When the (001) surface plane of YP3O9 (yttrium metaphosphate) (space group P2_1/m) (top layer YO, then O and P, from the bulk band edges) is calculated with DFT (r2SCAN), the surface electron affinity is 0.33 eV. We ran DFT (r2SCAN) on the (110) surface of Ba2CaF6 (space group Immm) (ending in F over 2 F, from the bulk band edges) and found that its surface electron affinity is 0.47 eV. We ran DFT (PBEsol) on the Hf2ZrSiC4 (11-20) surface (space group P3m1) (film 5.2 angstroms in thickness) and found that its surface electron affinity is 3.16 eV. When the BaLaAgSe3 (001) surface (space group Cmcm) (top layer half a layer of BaAgSe, then Se, from the bulk band edges) is calculated with hybrid DFT (HSE06), the surface electron affinity is 2.95 eV.